Calculated properties

At the r2SCAN level, the P 2p core level of rock-salt YP in Fm-3m (reference: CoP, in space group 62) shows a Fermi-level-referenced binding energy (BE) of 126.82 eV, a XPS chemical shift of -2.68 eV, a ΔBE (initial-state contribution) of -2.91 eV and a final-state part of the XPS binding energy shift of 0.23 eV.

According to r2SCAN, S 2p core-level photoemission in Zr$_7$S$_{12}$ in #2 (reference: 2H-TaS2, in space group 194) has a Fermi-level-referenced binding energy (BE) of 161.66 eV, a XPS chemical shift of 0.85 eV, a ΔBE (initial-state contribution) of 0.71 eV and a final-state part of the XPS binding energy shift of 0.13 eV.

According to r2SCAN, the Te 3d core level of BiTe in P-3m1 (reference: NiTe2, in space group 164) has a Fermi-level-referenced binding energy (BE) of 572.76 eV, a XPS chemical shift of 0.14 eV, a ΔBE (initial-state contribution) of -0.25 eV and a final-state part of the XPS binding energy shift of 0.39 eV.

At the HSE06 level, Al 2p3/2 core-level photoemission in D023 Al$_3$Zr shows a Fermi-level-referenced binding energy (BE) of 72.62 eV.